{"compound": "orthorhombic LaScSe2O2", "space_group": "Aea2", "method": "DFT-r2SCAN", "average distance between La and its 4 nearest neighbours [Å]": 2.387}